Y2FeCoAl4 [Amm2] by r2SCAN meta-GGA -> electronic density of states at the Fermi level N(E<sub>F</sub>) 0.69 per eV per atom
Ti3Ni2IrGa3 [P-62m] by r2SCAN meta-GGA -> electronic density of states at the Fermi level N(E<sub>F</sub>) 0.40 per eV per atom
Sc<sub>2</sub>Cu [Pnma, #62] by r2SCAN meta-GGA -> electronic density of states at the Fermi level N(E<sub>F</sub>) 0.64 per eV per atom
BaSr<sub>2</sub>Ca<sub>9</sub> [P4/mmm, #123] by r2SCAN meta-GGA -> electronic density of states at the Fermi level N(E<sub>F</sub>) 1.02 per eV per atom
TlAg3Br2Cl6 [C2/m] by r²SCAN+rVV10 -> electronic density of states at the Fermi level N(E<sub>F</sub>) 0.15 per eV per atom
Sc<sub>4</sub>NiRu<sub>3</sub> [P4/mmm, #123] by r2SCAN meta-GGA -> electronic density of states at the Fermi level N(E<sub>F</sub>) 0.43 per eV per atom
TiZnInGa [Pmmm] by r2SCAN meta-GGA -> electronic density of states at the Fermi level N(E<sub>F</sub>) 0.29 per eV per atom
Lu<sub>2</sub>Pt [Pnma, #62] by r2SCAN meta-GGA -> electronic density of states at the Fermi level N(E<sub>F</sub>) 0.80 per eV per atom
Pt<sub>2</sub>TiGa [Pmmn, #59] by r2SCAN meta-GGA -> electronic density of states at the Fermi level N(E<sub>F</sub>) 0.61 per eV per atom
BaRh2IrGa4 [R-3m] by r2SCAN meta-GGA -> electronic density of states at the Fermi level N(E<sub>F</sub>) 0.41 per eV per atom
Ta5W11 [Pm] by r2SCAN meta-GGA -> electronic density of states at the Fermi level N(E<sub>F</sub>) 0.37 per eV per atom
La<sub>2</sub>Pt<sub>3</sub>Zn<sub>4</sub>Ga [P-4m2, #115] by r2SCAN meta-GGA -> electronic density of states at the Fermi level N(E<sub>F</sub>) 0.48 per eV per atom
TiPd8Cu2 [C2/m] by r2SCAN meta-GGA -> electronic density of states at the Fermi level N(E<sub>F</sub>) 0.48 per eV per atom
LaTi<sub>2</sub>Ir<sub>2</sub> [I4/mmm, #139] by r2SCAN meta-GGA -> electronic density of states at the Fermi level N(E<sub>F</sub>) 0.96 per eV per atom
Pd<sub>8</sub>Cu<sub>3</sub> [C2/m, #12] by r2SCAN meta-GGA -> electronic density of states at the Fermi level N(E<sub>F</sub>) 1.11 per eV per atom
Ca<sub>3</sub>ZnAl [Cmcm, #63] by r2SCAN meta-GGA -> electronic density of states at the Fermi level N(E<sub>F</sub>) 0.58 per eV per atom